DFT results

Q: What does hybrid DFT (HSE06) give for CsVF4 (space group P4/mmm)?
A: The unit cell volume is 104.0 Å³, the number of atoms in the cell is 6 and the volume per atom is 17.33 Å³.

Q: What does rev-vdW-DF2 give for Ti2O3(CNO)2 (space group P-1)?
A: The unit-cell volume is 145.9 Å³, the number of atoms in the cell is 11 and the volume per atom is 13.26 Å³.

Task: estimate the DFT (r2SCAN) result for In4GaN5 (space group I-4m2).
Answer: unit cell volume 294.7 Å³ and number of formula units Z 2

Task: estimate the r2SCAN+rVV10 result for BaY2WTe6 (space group P21/m).
Answer: unit-cell volume (Z = 6) 2122 Å³

Q: What does DFT (r2SCAN) give for CsNbN2 (space group Fd-3m)?
A: The unit-cell volume (32 atoms) is 703.4 Å³ and the volume per atom is 21.98 Å³.

Task: estimate the r2SCAN-L result for YbGa2Al2 (space group I4/mmm).
Answer: unit-cell volume (Z = 2) 191.2 Å³

Task: estimate the r2SCAN+D3(BJ) result for HfMoS4 (space group P-6m2).
Answer: unit-cell volume 119.3 Å³, number of formula units Z 1 and volume per atom 19.89 Å³

Task: estimate the DFT (LDA) result for MnSi (space group Pm-3m).
Answer: volume of the unit cell (2 atoms) 20.68 Å³

Q: What does DFT (r2SCAN) give for Na3Sr2TaO6 (space group Fddd)?
A: The unit-cell volume is 1363 Å³ and the number of atoms in the cell is 96.

Task: estimate the r2SCAN+rVV10 result for Mg2CdSeS2 (space group Cmc21).
Answer: volume of the unit cell (24 atoms) 583.2 Å³ and volume per atom 24.30 Å³

Task: estimate the DFT (r2SCAN) result for Cu7Si (space group Fm-3m).
Answer: unit-cell volume (Z = 4) 368.0 Å³

Task: estimate the r2SCAN+rVV10 result for HgIBr (space group Cmc21).
Answer: unit cell volume 427.9 Å³, number of formula units Z 4 and volume per atom 35.66 Å³

Task: estimate the LAK result for SrSnO3 (space group Imma).
Answer: volume of the unit cell (20 atoms) 269.7 Å³

Q: What does MACE-MPA-0 (machine-learned potential) give for Hf4ZrBN4 (space group I4/m)?
A: The unit cell volume is 241.9 Å³ and the number of formula units Z is 2.

Task: estimate the DFT (r2SCAN) result for NaInGe2N4 (space group Pc).
Answer: volume of the conventional unit cell 206.2 Å³ and number of atoms in the cell 16

Q: What does PBE+U give for KMn7O12 (space group Im-3)?
A: The unit cell volume (40 atoms) is 418.8 Å³.